Simulation summary

At the r2SCAN level, Pt8In (I4/mmm) shows an E_f of -0.2 eV/atom.
According to r2SCAN, GeTi7 (#12) has an E_f of -0.2 eV/atom.
According to PBEsol, BMn2Pd (#63) has an E_f of -0.1 eV/atom.
At the HSE06 level, AgNi3 (#25) (remark: doubtful) shows an E_f of 0.1 eV/atom.
According to r2SCAN, CaCuZn4 (#51) has an E_f of -0.2 eV/atom.
At the MACE-MPA-0 (machine-learned potential) level, MgCd3SeTe3 (Pm) shows an E_f of -0.6 eV/atom.
At the r²SCAN+rVV10 level, Cl6CsHoPb (#149) shows an E_f of -2.2 eV/atom.
At the PBEsol level, AuPd2V (#166) shows an E_f of -0.2 eV/atom.
At the r2SCAN level, Mo3Si2Ti (#42) shows an E_f of -0.5 eV/atom.
According to r2SCAN, Ga3Mg6Sn (#14) has an E_f of -0.1 eV/atom.
At the r2SCAN level, Sr2Rh4InAs3 (P-4m2) shows an E_f of -0.8 eV/atom.
At the r2SCAN level, DyPt2Si2 (#139) shows an E_f of -1.1 eV/atom.
At the r2SCAN level, CuIn3Se5 (#1) shows an E_f of -0.6 eV/atom.
At the MACE-MPA-0 (machine-learned potential) level, AlBi4In3 (#6) shows an E_f of 0.0 eV/atom.
According to r²SCAN+rVV10, Cd2ClP (#122) has an E_f of -0.6 eV/atom.
At the r2SCAN level, Al2IrMg (#63) shows an E_f of -0.6 eV/atom.